First-principles data

We ran GGA-PBEsol on CSi7 (space group P3m1) and found that its bulk modulus B is 101 GPa.

We ran GGA-PBEsol on NTiW (space group Pmn21) and found that its bulk modulus B is 288 GPa.

When HgK4P2 (space group R-3m) is calculated with GGA-PBEsol, the bulk modulus B is 18 GPa.

When ordered Zr0.5Ti1.5CrN3 (space group P2/m) is calculated with MACE-MPA-0 (machine-learned potential), the bulk modulus B is 229 GPa.

When ordered Rb0.75K0.25F (space group Pm-3m) is calculated with PET-OMAD-S (machine-learned potential), the bulk modulus B is 30 GPa.

When Ga8LaNa (space group C2/m) is calculated with PET-OMAD-S (machine-learned potential), the bulk modulus B is 54 GPa.

We ran r2SCAN+rVV10 on B2ClDyO4 (space group P-1) and found that its bulk modulus B is 79 GPa.

When B4Co2V (space group Immm) is calculated with r²SCAN, the bulk modulus B is 311 GPa.